Calculated properties

formula & space group & method & minimum first-shell distance around As [angstrom] & longest center-to-vertex distance in the As coordination polyhedron [angstrom] \\
\hline
Sc6As4TeS & C2/m & DFT-r2SCAN & 2.661 & 2.762 \\